Computed values

hexagonal InZr2TiN5 in P6_3/mmc, No. 194
functional: r2SCAN meta-GGA
unit-cell volume (Z = 2): 245.3 Å³
volume per atom: 13.63 Å³

Na3HF2 in P-3m1
functional: DFT (PBEsol)
volume of the conventional unit cell (Z = 1): 76.64 Å³

YNi3Ge2 in P6/mmm
functional: r2SCAN meta-GGA
volume of the conventional unit cell (Z = 1): 88.32 Å³

orthorhombic Hf3MnB7 in Cmcm, No. 63
functional: r2SCAN meta-GGA
volume of the unit cell (Z = 4): 427.7 Å³

half-Heusler LiMgSb in F-43m, No. 216
functional: r2SCAN+rVV10
volume of the unit cell: 286.2 Å³
number of atoms in the cell: 12

cubic MgTiIrRh in F-43m, No. 216
functional: SevenNet-l3i5 (machine-learned potential)
unit cell volume (16 atoms): 239.1 Å³

monoclinic ZrTa2B in C2/m, No. 12
functional: r2SCAN meta-GGA
volume of the unit cell (8 atoms): 136.3 Å³
volume per atom: 17.04 Å³

cubic La3TlN in Pm-3m, No. 221
functional: DFT (PBEsol)
volume of the conventional unit cell: 129.7 Å³
number of formula units Z: 1

tetragonal Ti4MnAu3 in P4/mmm, No. 123
functional: MACE-MPA-0 (machine-learned potential)
cell volume V: 129.6 Å³
number of formula units Z: 1
volume per atom: 16.19 Å³

monoclinic In2Al5PAs6 in Cm, No. 8
functional: DFT (PBE)
cell volume: 690.6 Å³
number of atoms in the cell: 28
volume per atom: 24.67 Å³

Cs2SnI6 double perovskite
functional: DFT-LDA
cell volume (36 atoms): 1442 Å³
volume per atom: 40.06 Å³

monoclinic AlB3N4 in C2/m, No. 12
functional: r2SCAN+D3(BJ)
cell volume (32 atoms): 313.2 Å³

Nb3CrAl2B2 in P3m1
functional: HSE06 hybrid DFT
unit-cell volume (8 atoms): 112.9 Å³

hexagonal LiYTa in P6_3/mmc, No. 194
functional: r2SCAN meta-GGA
cell volume V (Z = 2): 127.1 Å³

Th3FeSb5 in P63/mcm
functional: r2SCAN meta-GGA
conventional cell volume: 483.1 Å³
number of atoms in the cell: 18

monoclinic H4ZnO2Br2 in C2/m, No. 12
functional: HSE06 hybrid DFT
cell volume: 282.7 Å³
number of atoms in the cell: 18
volume per atom: 15.71 Å³

Pd7PtIn2Al2 in Pmm2
functional: r2SCAN+rVV10
volume of the conventional unit cell (12 atoms): 182.4 Å³

Rb2HfIBr5 in I4mm
functional: r2SCAN meta-GGA
unit cell volume: 654.3 Å³
number of atoms in the cell: 18

tetragonal SrCuAlSi2 in I-4m2, No. 119
functional: MACE-MPA-0 (machine-learned potential)
unit cell volume: 185.2 Å³
number of atoms in the cell: 10

Cs2AgInCl6 double perovskite in Fm-3m
functional: vdW-DF3-opt2
unit cell volume (40 atoms): 1136 Å³

cubic AlCNi3 in Pm-3m, No. 221
functional: MACE-MPA-0 (machine-learned potential)
unit cell volume: 53.45 Å³
number of atoms in the cell: 5
volume per atom: 10.69 Å³

tetragonal SrNi2As2 in I4/mmm, No. 139
functional: DFT (PBEsol)
volume of the unit cell: 171.3 Å³
number of atoms in the cell: 10

tetragonal CuGeAs2 in I-42d, No. 122
functional: HSE06 hybrid DFT
conventional cell volume (Z = 4): 343.5 Å³

tetragonal Ti2Fe2IrPtAl2 in P-4m2, No. 115
functional: r2SCAN meta-GGA
unit-cell volume: 108.4 Å³
number of atoms in the cell: 8